Calculations on LiFeRuO4 (Imma, No. 74) with r2SCAN+U yield a ρ of 5.20 g/cm3.

Calculations on AgHg2AsCl2 (I-42d, No. 122) with r2SCAN+D4 yield a ρ of 6.35 g/cm3 and a formation energy with respect to competing phases of 61 meV per atom.

Calculations on Th3C2As (P-3m1, No. 164) with DFT (PBEsol) yield a ρ of 10.40 g/cm3 and a D(EF) of 0.36 per eV per atom.

With DFT (r2SCAN), we obtain for Eu2AlUO6 (Fm-3m) a ρ of 8.41 g/cm3 and a cohesive energy Ec of 6.41 eV/atom.

With DFT (r2SCAN), we obtain for LiBa2Mg2N3 (P63/mmc) a ρ of 4.79 g/cm3, a formation energy with respect to competing phases of 147 meV per atom and a cohesive energy Ec of 3.52 eV/atom.

Calculations on LiSbTeO6 (R3) with DFT (r2SCAN) yield a ρ of 5.92 g/cm3, a formation energy with respect to competing phases of 14 meV per atom and a cohesive energy Ec of 4.04 eV/atom.

Calculations on Mn2Ni6H5 (R-3m, No. 166) with DFT (r2SCAN) yield a ρ of 7.69 g/cm3, a cohesive energy Ec of 3.65 eV/atom and a D(EF) of 0.242 per eV per atom.

Calculations on Sc3Ir5B2 (P4/mbm) with DFT (r2SCAN) yield a ρ of 13.29 g/cm3, a cohesive energy Ec of 6.97 eV/atom and a D(EF) of 0.14 per eV per atom.